compound  space group  case  method  λ_e-ph
OSbSc2  Pmmn  -  linear response in r2SCAN  0.378
N5NbZr4  I4/m  -  linear response in r2SCAN  1.31
GeTa2V3  R-3m  -  linear response in r2SCAN  0.68
CHg2Th3  Pmmn  -  linear response in PBEsol  0.51
BNbTi  Cmcm  -  linear response in PBEsol  0.63
orthorhombic palladium monogermanide  -  -  linear response in PBEsol  0.297
AlOTi2  P63/mmc  spin-orbit: if heavy  linear response in r2SCAN  0.45